| compound | space group | system | theory | computed bandgap [eV] | lab value |
|---|---|---|---|---|---|
| Sr2O2(O2) | C2/m | - | HSE06 | 0.61 | - |
| RbK4I5 | I4/mmm | - | HSE06 | 4.99 | - |
| Lu2SiSe | R-3m | - | AM05 | 0.00 | - |
| HfSnTe4 | C2/m | - | LDA | 0.00 | - |
| zinc-blende CdS | F-43m | -2% uniaxial strain along [110] | HSE06 | 1.84 | unstrained CdS (sphalerite, F-43m): band gap = 2.42 eV (298 K) |
| Nb3Se4 | P63/m | - | r2SCAN | 0.00 | band gap = 0 eV (Nb3Te4 type, a metal, no gap) |
| Ti2PtN | R-3m | - | r2SCAN | 0.00 | - |
| C8H7CoN3O2S2 | P-1 | - | HSE06 | 3.56 | - |
| Cd3Hg5S4Se4 | P3m1 | - | HSE06 | 0.30 | - |
| CeAlGeO | P4/nmm | - | r2SCAN | 0.00 | - |
| Ag(AsF6)F | Pnma | - | HSE06 | 2.93 | - |
| K2Li4SbAs | Pmm2 | +2.25% biaxial strain in the (001) plane, other dimensions held | DD-r2SCANH | 1.75 | - |
| Ag2HgSiTe3Se | P1 | - | HSE06 | 1.58 | - |
| Sr2NiZn2P3 | P6_3/mmc | - | HSE06 | 0.00 | - |
| NaC2H3N4·2H2O | P-1 | - | HSE06 | 5.63 | - |
| W4MnB4 | Immm | - | r2SCAN | 0.00 | - |